Simulation summary

Compound, Symmetry, Theory, Result
HgLiRb₂Br₅, "Cmc2₁, No. 36", r2SCAN+rVV10, rubidium 4p occupation number per atom 6.0; band center ε_4p − E_VBM of occupied Rb states -8.93 eV; mercury 5d occupation number per atom 10; band center ε_5d − E_VBM of occupied Hg states -5.34 eV; bromine 4p occupation number per atom 5.7; band center ε_4p − E_VBM of occupied Br states -1.05 eV
CuNi₂Zr, "Pmmn, No. 59", r²SCAN, zirconium 4d occupation number per atom 3.3; EF-referenced center of mass of the occupied Zr 4d partial DOS -2.75 eV; nickel 3d occupation number per atom 8.9; EF-referenced center of mass of the occupied Ni 3d partial DOS -1.92 eV; copper 3d occupation number per atom 9.7; EF-referenced center of mass of the occupied Cu 3d partial DOS -3.40 eV
AuPtPdFe, "P4mm, No. 99", r²SCAN, iron 3d occupation number per atom 6.4; EF-referenced center of mass of the occupied Fe 3d partial DOS -3.92 eV; palladium 4d occupation number per atom 9.4; EF-referenced center of mass of the occupied Pd 4d partial DOS -2.95 eV; platinum 5d occupation number per atom 9.1; EF-referenced center of mass of the occupied Pt 5d partial DOS -3.36 eV
Pd₂Ge, "I4/mmm, No. 139", r²SCAN, palladium 4d occupation number per atom 9.3; EF-referenced center of mass of the occupied Pd 4d partial DOS -3.67 eV; germanium 4s occupation number per atom 1.4; EF-referenced center of mass of the occupied Ge 4s partial DOS -9.56 eV; germanium 4p occupation number per atom 2.7; EF-referenced center of mass of the occupied Ge 4p partial DOS -4.36 eV
Sr4CaYCu4Ga2O14, C2, r²SCAN, gallium 4p occupation number per atom 0.8; EF-referenced center of mass of the occupied Ga 4p partial DOS -3.31 eV; oxygen 2p occupation number per atom 5.1; EF-referenced center of mass of the occupied O 2p partial DOS -2.67 eV
ThAs₈O₁₈, "C2/c, No. 15", r²SCAN, arsenic 4p occupation number per atom 1.4; band center ε_4p − E_VBM of occupied As states -4.35 eV; oxygen 2p occupation number per atom 4.9; band center ε_2p − E_VBM of occupied O states -2.80 eV
Pt₄Nd₃, "R-3, No. 148", r²SCAN, neodymium 5d occupation number per atom 2.1; EF-referenced center of mass of the occupied Nd 5d partial DOS -3.12 eV; platinum 5d occupation number per atom 9.0; EF-referenced center of mass of the occupied Pt 5d partial DOS -3.15 eV
Dion–Jacobson Ta₂NdCsO₇, "P4/mmm, No. 123", r²SCAN, oxygen 2p occupation number per atom 4.9; band center ε_2p − E_VBM of occupied O states -2.44 eV